Task: estimate the r²SCAN result for La2Ge2Si (C2/m).
Answer: intraband plasma frequency 3.08 eV, v_F,rms 4.45 ×10⁵ m/s, product of electrical resistivity ρ and carrier mean free path λ 25.6 ×10⁻¹⁶ Ω m², lowest plasma frequency ω_p 2.07 eV, maximum plasma frequency 3.83 eV and ρλ product along the best axis 20.3 ×10⁻¹⁶ Ω m²